formula; space group; theory; N(EF) [per eV per atom]
Sr2TiNbO6; C2/m; r2SCAN+U; 0.23
EuVSi2O7; C2; r2SCAN+U; 0.25
Co2NiZnC; P4/mmm; r²SCAN; 0.16
Nb3VMo4; Pmmm; r²SCAN; 0.58
Zr4CuAs; P4/mcc; r²SCAN; 0.74
CaPt2Ge; Cmcm; r²SCAN; 0.40
Y2Co4GaGe3; P-4m2; r²SCAN; 0.71
Sc5MgZn6; Immm; r²SCAN; 0.59
HfZrNiP; P2_1/m; r²SCAN; 0.64
K2NaSnAs2; Ibam; r2SCAN+rVV10; 0.26
ordered Zr0.25Ti0.75Ru; Pmmm; r²SCAN; 0.25
Sc3FeCo8; R3m; r²SCAN; 0.99
Y12Ni6Pb; Im-3; r²SCAN; 0.85
Ta4Mo3; I4/mmm; r²SCAN; 0.88
Ti5FeRh6; Immm; r²SCAN; 0.58
TiWAs4; Cm; r²SCAN; 0.055
Cu2SeF; C2/m; r²SCAN; 0.41
In3GaBi; P21/m; r2SCAN+rVV10; 0.34
ScPd5Sn; P4/mmm; r²SCAN; 0.21
ZrRhAu; P6_3/mmc; r²SCAN; 0.56
Mg2RhAu; P4/mmm; r²SCAN; 0.26
BaNi3Al2; P6/mmm; r²SCAN; 0.37
ScCoZn3; P-1; r²SCAN; 0.51
Ca2IrPdP2; Pmc2_1; r²SCAN; 0.62
ScHf5N6; C2/m; r²SCAN; 0.28
Sr2Pd4ZnGa3; P-4m2; r²SCAN; 0.45
ScHf5Fe4; P4/mmm; r²SCAN; 0.36
CaMn2C2; Fddd; r²SCAN; 0.48
YRh2Zn3; Cmcm; r²SCAN; 0.44
Fe2Pd9Ag; P4/mmm; r²SCAN; 0.72
Pr2MgNi2; P4/mbm; r²SCAN; 0.66
La2Ni12P5; P2_1/m; r²SCAN; 0.67